Compound; Symmetry; Case; Theory; Result
wesselsite (SrCuSi4O10); -; calculated at 300 K; r²SCAN; frequency ω at which the normalized cumulative κL of 100 nm grains reaches 90% 536 cm-1
monoclinic CaBi4O9; P2/c, monoclinic; calculated at 300 K; r²SCAN; "frequency ω at which the normalized cumulative κL of 100 nm grains reaches 50% 42 cm-1; frequency ω at which the normalized cumulative κL of 100 nm grains reaches 90% 278 cm-1"
hexagonal CuAuAl2O4; P-6m2, hexagonal; calculated at 300 K; r²SCAN; "frequency ω at which the normalized cumulative κL of 100 nm grains reaches 50% 214 cm-1; frequency ω at which the normalized cumulative κL of 100 nm grains reaches 90% 424 cm-1"
modified pyrochlore RbFe2F6; -; calculated at 300 K; r2SCAN+U; "frequency ω at which the normalized cumulative κL of 100 nm grains reaches 50% 47 cm-1; frequency ω at which the normalized cumulative κL of 100 nm grains reaches 90% 359 cm-1"